AlIn2N2P [Imm2]
functional: DFT-PBEsol
cell volume (Z = 2): 198.3 Å³

Au3 Ba1 [#166]
functional: HSEsol
conventional cell volume (hexagonal axes, Z = 3): 308.6 Å³

Fe1 O4 V2 [#227]
functional: r²SCANh
conventional cell volume (56 atoms): 588.0 Å³
volume per atom: 10.50 Å³

w-BN [#186]
functional: RPBE
unit-cell volume (4 atoms): 24.16 Å³